DFT results

[DFT (PBEsol)] BaAg2Cl8 in I422: min. optical phonon freq. at Γ (imag. as negative) = 31.56 1/cm
[DFT (PBEsol)] RbTaF3 in Pm-3m, -1.5% biaxial strain in the (001) plane: min. optical phonon freq. at Γ (imag. as negative) = 72.40 1/cm